First-principles data

Nb4Co3Ir [I4/mmm], -1.5% uniaxial strain along [110] by r2SCAN → density of electronic states g(E) within roughly 0.2 eV on either side of the Fermi level 0.939 states/eV per atom, ΔE vs. the undeformed cell 0.813 meV atom⁻¹, uniaxial stress (tension positive) -1.133 GPa
Nb2W2Mo [Fmm2], (110) surface, 9.1 Å film by r2SCAN+SOC → density of electronic states g(E) within roughly 0.2 eV on either side of the Fermi level 0.788 states/eV per atom
ordered HgS0.25Te0.75 [R3m], in the unit cell of Cd4STe3 by PBEsol → density of electronic states g(E) within roughly 0.2 eV on either side of the Fermi level 0.061 states/eV per atom
NbNi2 [Cmcm] by LAK → density of electronic states g(E) within roughly 0.2 eV on either side of the Fermi level 0.492 states/eV per atom
SnTe [Pnma], -2% biaxial strain in the (100) plane by r2SCAN+rVV10 → density of electronic states g(E) within roughly 0.2 eV on either side of the Fermi level 0.032 states/eV per atom, ΔE vs. the undeformed cell 6.286 meV atom⁻¹, mean biaxial stress (tension positive) -1.538 GPa
Zr2PdSi2 [P4/mbm] by mBEEF → density of electronic states g(E) within roughly 0.2 eV on either side of the Fermi level 0.381 states/eV per atom
ZrTi2Se6 [C2/m], two-dimensional crystal, 1L by vdW-DF3-opt1 → density of electronic states g(E) within roughly 0.2 eV on either side of the Fermi level 0.260 states/eV per atom
HfSi [Cmcm] by LAK → density of electronic states g(E) within roughly 0.2 eV on either side of the Fermi level 0.244 states/eV per atom
CeN [Fm-3m], +1% biaxial strain in the (111) plane by PBEsol+D3(BJ)+SOC → density of electronic states g(E) within roughly 0.2 eV on either side of the Fermi level 1.685 states/eV per atom, ⟨vF⟩ 1.685 10⁵ m/s
Nb3W2Mo3 [Immm], ε_biax = +2% in the (001) plane by PBEsol → density of electronic states g(E) within roughly 0.2 eV on either side of the Fermi level 0.480 states/eV per atom, ΔE vs. the undeformed cell 15.46 meV atom⁻¹, mean biaxial stress (tension positive) 7.279 GPa
Pd4Ag3Al [I4/mmm] by N12 → density of electronic states g(E) within roughly 0.2 eV on either side of the Fermi level 0.233 states/eV per atom
YScPtPd [F-43m] by BLYP → density of electronic states g(E) within roughly 0.2 eV on either side of the Fermi level 0.665 states/eV per atom, ⟨vF⟩ 5.608 10⁵ m/s
Hf4Ru3Zn [P4/mmm] by mBEEF → density of electronic states g(E) within roughly 0.2 eV on either side of the Fermi level 0.232 states/eV per atom
Ta4AuSiC2(11-20) surface [P-6m2], 6.3 Å slab by PBEsol → density of electronic states g(E) within roughly 0.2 eV on either side of the Fermi level 0.502 states/eV per atom
Pd4NiCuSn2 [Pmmm] by MS1 → density of electronic states g(E) within roughly 0.2 eV on either side of the Fermi level 0.376 states/eV per atom
NbW [P4/nmm] by r2SCAN+SOC → density of electronic states g(E) within roughly 0.2 eV on either side of the Fermi level 0.624 states/eV per atom, ⟨vF⟩ 6.948 10⁵ m/s